DFT results

Zr3Fe2 (P4/mmm) by r2SCAN => logarithmic volume derivative of the magnetic moment 2.98, modulus of hydrostatic compression 110 GPa
tetragonal CrNi7 (P4/mmm) by r2SCAN => logarithmic volume derivative of the magnetic moment 1.94
rhombohedral Ni3Ir2 (R-3m) by r2SCAN => logarithmic volume derivative of the magnetic moment 1.64, modulus of hydrostatic compression 260 GPa
monoclinic VAu (C2/m) by r2SCAN => logarithmic volume derivative of the magnetic moment 3.75, modulus of hydrostatic compression 132 GPa
Nd8CoGa3 (P63mc) by r2SCAN (remark: 4f moments left out) => logarithmic volume derivative of the magnetic moment 3.41, modulus of hydrostatic compression 44.0 GPa
FePt2Cu (P4/mmm) by r2SCAN => logarithmic volume derivative of the magnetic moment 0.32, modulus of hydrostatic compression 220 GPa
monoclinic FeCo3 (C2/m) by r2SCAN => logarithmic volume derivative of the magnetic moment 0.41, modulus of hydrostatic compression 201 GPa
monoclinic Hf4Mn2In5 (P2/m) by r2SCAN => logarithmic volume derivative of the magnetic moment 1.32, modulus of hydrostatic compression 90.8 GPa
monoclinic YBiFe6(BO3)8 (P2) by r2SCAN+U => logarithmic volume derivative of the magnetic moment 0.04, modulus of hydrostatic compression 171 GPa
tetragonal V3Mo2Au (P4/mmm) by r2SCAN => logarithmic volume derivative of the magnetic moment 2.78, modulus of hydrostatic compression 196 GPa
tetragonal Ni9Zn2Al (P4/mmm) by r2SCAN => logarithmic volume derivative of the magnetic moment 0.96, modulus of hydrostatic compression 196 GPa
Mn2Pd4SnSb (R-3m) by r2SCAN => logarithmic volume derivative of the magnetic moment 0.31, modulus of hydrostatic compression 132 GPa
Er10Mn13C18 (I-43m) by r2SCAN (remark: 4f moments left out) => logarithmic volume derivative of the magnetic moment 2.61, modulus of hydrostatic compression 151 GPa
monoclinic Ti5S8 (Pm) by r2SCAN+rVV10 => logarithmic volume derivative of the magnetic moment 3.57, modulus of hydrostatic compression 49.3 GPa
orthorhombic TiCoGe2 (Pbam) by r2SCAN => logarithmic volume derivative of the magnetic moment 23.0, modulus of hydrostatic compression 152 GPa
trigonal CoAuSn2 (P-3m1) by r2SCAN => logarithmic volume derivative of the magnetic moment 8.82
tetragonal Ba4SnP (P4/mmm) by r2SCAN => logarithmic volume derivative of the magnetic moment 0.15, modulus of hydrostatic compression 25.6 GPa
NiAu2ScO6 (C2/c) by r2SCAN+U => logarithmic volume derivative of the magnetic moment 0.88, modulus of hydrostatic compression 122 GPa
Sc2FeRh9 (P4/mmm) by r2SCAN => logarithmic volume derivative of the magnetic moment 0.73, modulus of hydrostatic compression 215 GPa
tetragonal ScFe4Al8 (I4/mmm) by r2SCAN => logarithmic volume derivative of the magnetic moment 1.60, modulus of hydrostatic compression 121 GPa
cubic Sc6Au2CO (Fm-3m) by r2SCAN => logarithmic volume derivative of the magnetic moment 2.96, modulus of hydrostatic compression 116 GPa
trigonal Zr3NbAl2 (P-3m1) by r2SCAN => logarithmic volume derivative of the magnetic moment 5.76, modulus of hydrostatic compression 117 GPa
tetragonal Fe7SnN2 (P4/mmm) by r2SCAN => logarithmic volume derivative of the magnetic moment 0.60, modulus of hydrostatic compression 181 GPa
orthorhombic Bi2CoSbO8 (Cmmm) by r2SCAN+U => logarithmic volume derivative of the magnetic moment 0.03, modulus of hydrostatic compression 162 GPa
Ta6Co16Si7 (Fm-3m) by r2SCAN => logarithmic volume derivative of the magnetic moment 2.69, modulus of hydrostatic compression 244 GPa
monoclinic Sr2Mn(PO4)(P2O7) (P21/c) by r2SCAN+U => logarithmic volume derivative of the magnetic moment 0.11, modulus of hydrostatic compression 66.6 GPa
orthorhombic ZrMnGe2 (Pbam) by r2SCAN => logarithmic volume derivative of the magnetic moment 2.07, modulus of hydrostatic compression 86.2 GPa
tetragonal VCr2PtN (P4/mmm) by r2SCAN => logarithmic volume derivative of the magnetic moment 1.34, modulus of hydrostatic compression 208 GPa
monoclinic Mg2Mn3ScS8 (C2/m) by r2SCAN => logarithmic volume derivative of the magnetic moment 0.37, modulus of hydrostatic compression 73.1 GPa
hexagonal La6NiBi2 (P-62m) by r2SCAN+rVV10 => logarithmic volume derivative of the magnetic moment 2.57, modulus of hydrostatic compression 45.1 GPa
trigonal Ti3N2 (P-3m1) by r2SCAN => logarithmic volume derivative of the magnetic moment -1.41, modulus of hydrostatic compression 202 GPa
cubic MnAu2Zn (Fm-3m) by r2SCAN => logarithmic volume derivative of the magnetic moment 0.34, modulus of hydrostatic compression 125 GPa